r²SCAN+rVV10 predicts that YAgP2S6 in P-31c has a number of 4d electrons per silver atom in filled states of 9.9, an occupied Ag 4d band center relative to the valence band maximum of -2.76 eV, a number of 4d electrons per yttrium atom in filled states of 1.7, a number of 3p electrons per phosphorus atom in filled states of 2.9, a number of 3p electrons per sulfur atom in filled states of 4.6 and an occupied S 3p band center relative to the valence band maximum of -2.64 eV.

r2SCAN gives MgAl2GeO6 in C2/c a number of 3p electrons per aluminum atom in filled states of 0.7, an occupied Al 3p band center relative to the valence band maximum of -3.83 eV, a number of 4s electrons per germanium atom in filled states of 0.6, an occupied Ge 4s band center relative to the valence band maximum of -7.78 eV, a number of 4p electrons per germanium atom in filled states of 1.0 and an occupied Ge 4p band center relative to the valence band maximum of -4.75 eV.

r2SCAN predicts that Ce2EuSi2S8 in Cc has a number of 5d electrons per cerium atom in filled states of 1.6, a number of 4f electrons per cerium atom in filled states of 1.2, an occupied Ce 4f band center relative to the valence band maximum of -1.04 eV, a number of 5d electrons per europium atom in filled states of 1.2, a number of 4f electrons per europium atom in filled states of 6.9 and an occupied Eu 4f band center relative to the valence band maximum of -0.08 eV.

r²SCAN+rVV10 predicts that KHgAsSe3 in P21/m has a number of 3p electrons per potassium atom in filled states of 6.0, an occupied K 3p band center relative to the valence band maximum of -13.70 eV, a number of 5d electrons per mercury atom in filled states of 10, an occupied Hg 5d band center relative to the valence band maximum of -6.55 eV, a number of 4s electrons per arsenic atom in filled states of 1.9 and an occupied As 4s band center relative to the valence band maximum of -10.02 eV.

r2SCAN gives dicobalt phosphide (Co2P) in Pm a number of 3d electrons per cobalt atom in filled states of 7.9, a DOS-weighted average of E − E_F over occupied Co 3d states of -2.25 eV, a number of 3p electrons per phosphorus atom in filled states of 3.7 and a DOS-weighted average of E − E_F over occupied P 3p states of -5.76 eV.

r²SCAN+U gives PbVWO6 in C2 a number of 6s electrons per lead atom in filled states of 1.9, an occupied Pb 6s band center relative to the valence band maximum of -6.05 eV, a number of 6p electrons per lead atom in filled states of 0.7, an occupied Pb 6p band center relative to the valence band maximum of -4.45 eV, a number of 3d electrons per vanadium atom in filled states of 2.9 and an occupied V 3d band center relative to the valence band maximum of -3.61 eV.

r²SCAN+rVV10 predicts that La2NiRhBi4 in P-4m2 has a number of 5d electrons per lanthanum atom in filled states of 2.2, a number of 4f electrons per lanthanum atom in filled states of 0.2, a DOS-weighted average of E − E_F over occupied La 4f states of -1.65 eV, a number of 3d electrons per nickel atom in filled states of 9.0, a DOS-weighted average of E − E_F over occupied Ni 3d states of -1.57 eV and a number of 4d electrons per rhodium atom in filled states of 8.5.

r2SCAN gives Y2AuS in Cmcm a number of 4d electrons per yttrium atom in filled states of 2.1, a DOS-weighted average of E − E_F over occupied Y 4d states of -3.04 eV, a number of 5d electrons per gold atom in filled states of 9.5, a DOS-weighted average of E − E_F over occupied Au 5d states of -5.27 eV, a number of 3p electrons per sulfur atom in filled states of 4.7 and a DOS-weighted average of E − E_F over occupied S 3p states of -5.23 eV.